TM gives L10 PtV a unit-cell volume (Z = 1) of 27.81 Å³.
r2SCAN+D3(BJ) predicts that Mo3ReS8 (Pmm2, #25) has a volume of the conventional unit cell (12 atoms) of 213.7 Å³ and a volume per atom of 17.81 Å³.
r2SCAN predicts that Ba2ClGe2Rb (Cmmm, #65) has a volume of the unit cell of 424.1 Å³ and a number of atoms in the cell of 12.
r2SCAN gives BeMnN2 (I-42d, #122) a volume of the conventional unit cell of 145.1 Å³ and a number of formula units Z of 4.
rSCAN gives CdYAuGa (F-43m) a volume of the unit cell of 329.0 Å³ and a number of atoms in the cell of 16.
r2SCAN+rVV10 predicts that CsRbAl2Br8 (R-3) has a cell volume (hexagonal axes) of 1296 Å³ and a number of atoms in the cell of 36.
PBEsol predicts that In3PTe2 (I4/mmm, #139) has a volume of the conventional unit cell of 312.6 Å³ and a number of formula units Z of 2.
r2SCAN gives O12OsSc6 (R-3, #148) a volume of the unit cell (hexagonal axes) of 644.1 Å³, a number of atoms in the cell of 57 and a volume per atom of 11.30 Å³.
PBEsol gives Fe3Se4 (P63/m, #176) a volume of the conventional unit cell of 240.8 Å³ and a number of formula units Z of 2.
r2SCAN gives AlGa2NP2 (Imm2, #44) a unit-cell volume (Z = 2) of 202.6 Å³ and a volume per atom of 16.88 Å³.
r2SCAN gives AgPd2W (P63/mmc, #194) a conventional cell volume of 125.2 Å³, a number of atoms in the cell of 8 and a volume per atom of 15.65 Å³.
HSEsol predicts that Ir2Si2Sm (I4/mmm, #139) has a unit-cell volume (10 atoms) of 168.0 Å³ and a volume per atom of 16.80 Å³.